Calculated properties

Compound  Space group  Functional  Result
MgAuZn11  C2/m  r2SCAN  bulk resistivity times mean free path along the axis where the product is largest 13.0 ×10⁻¹⁶ Ω m²
trigonal NiGeAsO6  P-31c  r2SCAN+U  bulk resistivity times mean free path along the axis where the product is largest 70.0 ×10⁻¹⁶ Ω m²; charge-current spin polarization Pj -100 %
tetragonal Ag2PdTi  P4mm  r2SCAN  bulk resistivity times mean free path along the axis where the product is largest 16.6 ×10⁻¹⁶ Ω m²
hexagonal InPtTm  P-62m  r2SCAN  bulk resistivity times mean free path along the axis where the product is largest 23.5 ×10⁻¹⁶ Ω m²